Computed values

We ran HSE06+D3 on SbOBr (space group #129) and found that its computed smallest direct gap is 3.110 eV and its median energy of the optical transitions is 6.240 eV.
When Y2Sc3In2N7 (space group R3m) (-4.5% biaxial strain in the (0001) plane) is calculated with DD-PBE0, the computed smallest direct gap is 1.570 eV.
When SrBaSi (space group #131) is calculated with HSE12, the computed smallest direct gap is 0.398 eV.
We ran HSE on HgAs2 (space group #33) and found that its computed smallest direct gap is 0.916 eV.
When a 2D sheet of AgBSe2 (space group #2) (1 ML) is calculated with HSE06+D3, the computed smallest direct gap is 2.560 eV and the hole mass (harmonic mean over directions) is 1.652 m_e.
When Sr2CPNIBr (space group #6) is calculated with DD-r2SCANH, the computed smallest direct gap is 4.809 eV.
We ran HSE on AgLi2IrH6 (space group #164) (-0.5% (0001) biaxial strain) and found that its computed smallest direct gap is 3.808 eV.
We ran HSEsol on sphalerite (ZnS) (-3% (111) biaxial strain, out-of-plane dimension fixed) and found that its computed smallest direct gap is 3.429 eV. Experimentally, unstrained ZnS (β, F-43m) has a band gap of 3.6 eV (0 K).
When Ba2PbTeO6 (space group #12) is calculated with DD-r2SCANH, the computed smallest direct gap is 4.825 eV.
We ran HSE06+D3(BJ) on C4H10Se (space group #4) and found that its computed smallest direct gap is 4.767 eV and its hole mass (harmonic mean over directions) is 3.944 m_e.
We ran B1WC on KTlO2 (space group P63/mmc) (on the lattice of KInO2) and found that its computed smallest direct gap is 2.408 eV.
We ran HSE on Pb4ZnSeTe4 (space group #160) and found that its computed smallest direct gap is 1.063 eV.
We ran GGA-PBEsol on Li3Hg2In3Te8 (space group #81) and found that its computed smallest direct gap is 0.846 eV.
We ran HSE on Ba3In2O6 (space group #139) (under uniaxial strain of -0.75% in the [100] direction) and found that its computed smallest direct gap is 2.834 eV.
We ran GW (G0W0@r2SCAN) on In2O3 (space group C2/m) (+3% biaxial strain in the (001) plane) and found that its computed smallest direct gap is 1.793 eV. Experimentally, unstrained In2O3 (Ia-3) has a band gap of 2.7 eV.
We ran r²SCAN on CsNa2Bi (space group #166) and found that its computed smallest direct gap is 0.357 eV.